First-principles data

crystal & symmetry & functional & density of states at the Fermi level [per eV per atom] \\
\hline
RhIr6Pt & P4/mmm & r2SCAN meta-GGA & 1.09 \\
Ba2IrGa7 & P-4m2 & r2SCAN meta-GGA & 0.37 \\
Y$_6$GaSe$_3$S$_2$ & #12 & r2SCAN meta-GGA & 0.35 \\
Ca$_2$Rh$_4$AlSi$_3$ & #115 & r2SCAN meta-GGA & 0.42 \\
ZrNb5Ru6 & P2/m & r2SCAN meta-GGA & 0.58 \\
FeRhIrAl & #216 & r2SCAN meta-GGA & 0.53 \\
Rb$_4$NaMg$_3$F$_{12}$ & #229 & r2SCAN meta-GGA & 0.66 \\
PdRhTe3 & Cmc21 & r2SCAN meta-GGA & 0.63 \\
BaYAuSi$_3$ & #69 & r2SCAN meta-GGA & 0.48 \\
Hf$_2$RhSi$_2$ & #127 & r2SCAN meta-GGA & 0.45 \\
Ba$_2$Ir$_3$As$_4$ & #69 & r2SCAN meta-GGA & 0.72 \\
La$_3$Pd$_2$Cu$_4$ & #12 & r2SCAN meta-GGA & 0.67 \\
Cs$_3$Au$_2$ & #62 & r2SCAN meta-GGA & 0.83 \\
LaZr$_2$Pd$_9$ & #123 & r2SCAN meta-GGA & 0.12 \\
Ca3MgZn3 & C2/m & r2SCAN meta-GGA & 0.69 \\
Sc$_3$Fe$_2$Ga$_6$ & #62 & r2SCAN meta-GGA & 0.45 \\
MgZn2-type ScTc$_2$ & - & r2SCAN meta-GGA & 1.04 \\
NiPd4Cu5 & P4/mmm & r2SCAN meta-GGA & 0.55 \\
Mg$_2$Ag$_4$Ga & #1 & r2SCAN meta-GGA & 0.27 \\
Ca2AgAu & Amm2 & r2SCAN meta-GGA & 0.63 \\
MgWFe$_4$ & #216 & r2SCAN meta-GGA & 0.51 \\
La$_2$RhIrGe$_2$ & #26 & r2SCAN meta-GGA & 0.51 \\
antiperovskite Ba3SnO & Pm-3m & r²SCAN+rVV10 & 0.023 \\
TmNi2Al3 & P6/mmm & r2SCAN meta-GGA & 0.35 \\